Simulation summary

Task: estimate the r2SCAN+rVV10 result for NaCl-type CeC.
Answer: unit-cell volume (Z = 4) 138.7 Å³

Task: estimate the r2SCAN+rVV10 result for SnBi4O7 (P-3m1).
Answer: unit-cell volume (Z = 1) 197.9 Å³

Q: What does Stillinger-Weber (force field) give for sphalerite (ZnS)?
A: The unit-cell volume (Z = 4) is 158.0 Å³.

Task: estimate the LDA result for Zr2CuGe (P4/mmm).
Answer: unit-cell volume (Z = 1) 67.80 Å³

Q: What does PET-MAD-S 1.6+D3(BJ) (machine-learned potential) give for Mg2PbZnSe4 (I-42m)?
A: The unit-cell volume is 442.6 Å³ and the number of formula units Z is 2.

Q: What does PET-OMAD-S (machine-learned potential) give for HfZr4CN4 (Imm2)?
A: The unit-cell volume is 237.8 Å³ and the number of atoms in the cell is 20.

Task: estimate the MACE-MPA-0 (machine-learned potential) result for hexagonal Laves phase TaCr2.
Answer: unit-cell volume 167.4 Å³, number of formula units Z 4 and volume per atom 13.95 Å³

Task: estimate the r2SCAN+D3(BJ) result for Ru2Si3 (I4/mmm).
Answer: unit-cell volume (Z = 2) 127.0 Å³

Task: estimate the PBE result for Zr3Ta3Si2B2 (Pm).
Answer: unit-cell volume 155.2 Å³ and number of atoms in the cell 10

Q: What does PBEsol give for LaFeGe3 (I4mm)?
A: The unit-cell volume is 182.8 Å³ and the number of atoms in the cell is 10.

Task: estimate the r²SCAN result for hexagonal close-packed Ru.
Answer: unit-cell volume (2 atoms) 27.09 Å³

Task: estimate the HSE06 result for Fe5In (Cmmm).
Answer: unit-cell volume (Z = 2) 167.6 Å³ and volume per atom 13.97 Å³

Q: What does r²SCAN give for Sr2Pd5Sb3 (Ibam)?
A: The unit-cell volume is 898.8 Å³ and the number of formula units Z is 4.

Task: estimate the r²SCAN result for fluorite-type PtAl2 (Fm-3m).
Answer: unit-cell volume (12 atoms) 205.2 Å³

Task: estimate the LDA result for CdZnTe2 (P-4m2).
Answer: unit-cell volume 118.1 Å³, number of formula units Z 1 and volume per atom 29.52 Å³

Task: estimate the PBEsol result for Cu3Si2GeP6 (C2).
Answer: unit-cell volume 423.5 Å³ and number of formula units Z 2